Crystal & Space group & System & Functional & Result \\
\hline
K2UAs2O9 & Pmmn & - & r²SCAN & average Bader volume per K atom 21.0 Å3; average Bader volume per U atom 15.1 Å3; average Bader volume per As atom 8.5 Å3; average Bader volume per O atom 17.7 Å3 \\
WSSe & P3m1 & - & rVV10 & frequency of the lowest Γ-point optical mode (negative values denote imaginary frequencies) 15.10 cm⁻¹ \\
C9H5N3 & P21/c & - & r2SCAN+SOC & spin splitting of the valence band 0.00 meV; k-linear spin-splitting coefficient of the valence band 0.00 eV Å; spin splitting of the conduction band 0.00 meV; linear spin-splitting coefficient of the conduction band 0.00 eV Å \\
AgBSe2 & C2/c & - & r²SCAN & ratio of bulk to shear moduli (K/G) 2.25; compressional wave velocity 3.53 km s⁻¹; S-wave velocity V_S 1.86 km s⁻¹; average elastic wave velocity v_m 2.08 km s⁻¹; Θ_D 232 K; glass limit of κ_lat 0.57 W/mK \\
Zr8CuAgGa2 & P422 & - & GGA-PBEsol & DOS near E_F (about ±0.4 eV) 1.094 states/eV per atom; G_H 34.56 GPa; Young's modulus (Voigt–Reuss–Hill average) 94.33 GPa; maximum phonon frequency at Γ (simulation cell) 275.9 cm⁻¹; enthalpy of mixing ΔH_mix from the I422 end members Zr4CuGa and Zr4AgGa -0.208 meV atom⁻¹; Voigt-Reuss-Hill Poisson ratio ν_VRH 0.365 \\
Mg3Hf3Cu3ZnIn2 & Imm2 & - & PET-MAD-S 1.6 (machine-learned potential) & volume 17.7 Å^3/atom \\
wurtzite aluminum nitride & P63mc & Ge–B defect pair (Ge(Al)–B(Al)) & r²SCAN & minimum computed energy of the pair at 4.37 Å relative to the pair at its shortest separation (total charge +1) 0.06 eV \\
La3BiSe2 & P-3m1 & - & WC & DOS near E_F (about ±0.4 eV) 0.527 states/eV per atom \\